First-principles data

- Cu2Te2O5Cl2 (P-4): r2SCAN isochoric heat capacity (50 K) 63 J/(mol K), isochoric heat capacity (100 K) 123 J/(mol K), isochoric heat capacity (200 K) 190 J/(mol K), isochoric heat capacity (298 K) 224 J/(mol K), isochoric heat capacity (600 K) 258 J/(mol K), isochoric heat capacity (1000 K) 268 J/(mol K)
- Rb3MnO3 (No. 14): r2SCAN+U isochoric heat capacity (50 K) 57.4 J/(mol K), isochoric heat capacity (100 K) 100.1 J/(mol K), isochoric heat capacity (200 K) 137.9 J/(mol K), isochoric heat capacity (298 K) 154.0 J/(mol K), isochoric heat capacity (600 K) 168.7 J/(mol K), isochoric heat capacity (1000 K) 172.2 J/(mol K)
- Ni2GeSi (P21/m): r2SCAN isochoric heat capacity (50 K) 15.6 J/(mol K), isochoric heat capacity (100 K) 48.4 J/(mol K), isochoric heat capacity (200 K) 80.0 J/(mol K), isochoric heat capacity (298 K) 89.6 J/(mol K), isochoric heat capacity (600 K) 97.2 J/(mol K), isochoric heat capacity (1000 K) 98.8 J/(mol K)
- alpha-lithium nitridovanadate (Li7VN4): r2SCAN isochoric heat capacity (50 K) 8 J/(mol K), isochoric heat capacity (100 K) 46 J/(mol K), isochoric heat capacity (200 K) 142 J/(mol K), isochoric heat capacity (298 K) 203 J/(mol K), isochoric heat capacity (600 K) 269 J/(mol K), isochoric heat capacity (1000 K) 288 J/(mol K)
- Mg7Si2O8(OH)6 phase A: r2SCAN isochoric heat capacity (50 K) 23 J/(mol K), isochoric heat capacity (100 K) 125 J/(mol K), isochoric heat capacity (200 K) 319 J/(mol K), isochoric heat capacity (298 K) 438 J/(mol K), isochoric heat capacity (600 K) 589 J/(mol K), isochoric heat capacity (1000 K) 647 J/(mol K) [observed: heat capacity 462.4 J/(mol K) (phase A, 298 K)]
- V3GeC (No. 63): r2SCAN isochoric heat capacity (50 K) 11.5 J/(mol K), isochoric heat capacity (100 K) 44.5 J/(mol K), isochoric heat capacity (200 K) 84.0 J/(mol K), isochoric heat capacity (298 K) 101.0 J/(mol K), isochoric heat capacity (600 K) 117.5 J/(mol K), isochoric heat capacity (1000 K) 122.0 J/(mol K)
- La2TiVO6 (No. 14): r2SCAN+U isochoric heat capacity (50 K) 32 J/(mol K), isochoric heat capacity (100 K) 85 J/(mol K), isochoric heat capacity (200 K) 163 J/(mol K), isochoric heat capacity (298 K) 200 J/(mol K), isochoric heat capacity (600 K) 235 J/(mol K), isochoric heat capacity (1000 K) 244 J/(mol K)
- AsSeS (No. 4): r2SCAN+rVV10 isochoric heat capacity (50 K) 27.9 J/(mol K), isochoric heat capacity (100 K) 46.5 J/(mol K), isochoric heat capacity (200 K) 63.6 J/(mol K), isochoric heat capacity (298 K) 69.3 J/(mol K), isochoric heat capacity (600 K) 73.5 J/(mol K), isochoric heat capacity (1000 K) 74.4 J/(mol K)